PBEsol+DMFT run on PtPdCaGe2 (space group P4/nmm, no. 129) finished: electronic specific heat coefficient C_el/T = 5.150 mJ/(mol K²)
PBEsol+DMFT run on RhNiP (space group P4/nmm) finished: electronic specific heat coefficient C_el/T = 0.954 mJ/(mol K²)
PBEsol+DMFT run on SnCuPd (space group I4/mmm, no. 139), (001) surface plane, 6.8 Å film finished: electronic specific heat coefficient C_el/T = 3.207 mJ/(mol K²)
PBEsol+DMFT run on Al3Co2W3 (space group P-62m, no. 189), -2.4% biaxial strain in the (11-20) plane finished: electronic specific heat coefficient C_el/T = 12.496 mJ/(mol K²)
PBEsol+DMFT run on CoPt2Ni (space group Pmm2) finished: electronic specific heat coefficient C_el/T = 66.60 mJ/(mol K²)
PBEsol+DMFT run on Al2CoRu2 (space group I4/mmm, no. 139), (001) surface plane, 21.1 Å film finished: electronic specific heat coefficient C_el/T = 65.65 mJ/(mol K²)
PBEsol+DMFT run on IrRuSc2 (space group P4/mmm, no. 123) finished: electronic specific heat coefficient C_el/T = 4.364 mJ/(mol K²)
PBEsol+DMFT run on InTi3 (space group I4/mmm, no. 139) finished: electronic specific heat coefficient C_el/T = 10.120 mJ/(mol K²)